First-principles data

[PBEsol+DMFT] Fe3Ir4 (I4/mmm): Sommerfeld parameter γ = 54.509 mJ/(mol K²)
[PBEsol+DMFT] CoIr2Al4 (C2/m): Sommerfeld parameter γ = 15.365 mJ/(mol K²)
[PBEsol+DMFT] Co5Al2 (R-3m): Sommerfeld parameter γ = 151.97 mJ/(mol K²)
[PBEsol+DMFT] NiCo6In (P4/mmm): Sommerfeld parameter γ = 114.72 mJ/(mol K²)
[PBEsol+DMFT] PrCo2B2 (I4/mmm): Sommerfeld parameter γ = 4.680 mJ/(mol K²)
[PBEsol+DMFT] LaScNi2Sn2 (P-3m1), (10-10) surface, 3.8 Å film: Sommerfeld parameter γ = 23.058 mJ/(mol K²)
[PBEsol+DMFT] La3FeAu (C2/m), (010) face, thickness t = 3.8 Å: Sommerfeld parameter γ = 9.810 mJ/(mol K²)
[PBEsol+DMFT] Sc3RhGaAl2SnGe (Ima2): Sommerfeld parameter γ = 7.263 mJ/(mol K²)
[PBEsol+DMFT] Hf2NbS3Te3 (P3m1), (0001) in-plane biaxial strain of -3%: Sommerfeld parameter γ = 13.392 mJ/(mol K²)
[PBEsol+DMFT] TiCo5Al4 (P4/mmm), (101) face, thickness t = 5.6 Å: Sommerfeld parameter γ = 45.38 mJ/(mol K²)
[PBEsol+DMFT] AgFeSnSe4 (Imma), +1% biaxial strain in the (001) plane: Sommerfeld parameter γ = 35.770 mJ/(mol K²)
[PBEsol+DMFT] Ti2Cd (Fmmm): Sommerfeld parameter γ = 6.390 mJ/(mol K²)